DFT results

Formula & Symmetry & Case & experiment & Theory & Remark & Computed energy band gap [eV] \\
\hline
HfV2H5 & R3 & - & - & r2SCAN meta-GGA & - & 0.00 \\
Rb$_3$Sb & P6$_3$/mmc, no. 194 & fixed K$_3$Sb cell & Rb3Sb (cubic): band gap 1.0 eV (p-type photocathode) & HSE06@PBE & - & 0.82 \\
LiTaNF3 & P1 & - & - & HSE06 hybrid DFT & - & 4.55 \\
ordered Cs$_{0.5}$Rb$_{0.5}$O$_3$Br & R3m, no. 160 & - & - & HSE06@PBE & - & 5.40 \\
Al$_2$GaP$_3$ & P3m1, no. 156 & (11-20) surface plane, film thickness 7.7 Å & - & HSE06@PBE & - & 2.04 \\
MnMgBr$_4$ & R-3m, no. 166 & - & - & r2SCAN+U+rVV10 & - & 3.47 \\
Pb$_3$CaTe$_4$ & Pm-3m, no. 221 & - & - & PW91 & - & 0.86 \\
FeAl$_3$Co$_4$ & P4/mmm, no. 123 & (100) biaxial strain, ε = +1% & - & rev-vdW-DF2 & - & 0.00 \\
ErNaCl$_4$ & P2/c, no. 13 & - & - & HSE06 hybrid DFT & 4f levels left out & 6.25 \\
Cd$_2$YSbO$_6$ & R3, no. 146 & - & - & HSE06 hybrid DFT & - & 3.54 \\
Ti$_2$Cu$_5$I$_{13}$ & P1, no. 1 & - & - & HSE06 hybrid DFT & - & 1.06 \\
NiPtCu2 & I4/mmm & - & - & DFT (PBE) & - & 0.00 \\